Computed values

Compound & Space group & Case & Functional & Remark & Result \\
\hline
Zr$_3$HfCN$_3$ & Pm-3m, #221 & - & r²SCAN & - & absorptive part ε$_2$ of the interband dielectric function averaged from 800 to 2500 nm 14 \\
Cd2OSe & I-42d & electrons & r2SCAN + SOC & The undoped crystal's own electrons and holes change the coefficient by 10 μV/K or more up to 10¹⁸ per cm³ at 600 K and up to 10¹⁹ at 900 K, and the second set's often at heavier doping and lower temperature too. Those values hang on the gap, and on giving electrons and holes the same relaxation time. r2SCAN usually makes a gap too narrow. HSE06 gives these bands a gap of 0.81 eV & peak τ-scaled power factor σS²/τ at 900 K under the constraint abs(S) ≥ 100 μV K⁻¹ 5.1 ×10¹⁰ W/(m K² s) \\
AsSeCl & P3m1 & - & r2SCAN+D3(BJ) & - & lowest zone-center optical phonon frequency (negative if imaginary) 92.12 1/cm \\
MnBa$_2$H$_7$ & Cm, #8 & - & HSE & doubtful & conduction-band effective mass 1.31 m_e \\